r2SCAN+rVV10 run on Sn3Co3As4 (space group P2_1/c, #14) finished: density = 7.65 g/cm³, energy above competing phases = 59 meV/atom, cohesive energy = 3.89 eV/atom, states at Fermi level = 0.40 per eV per atom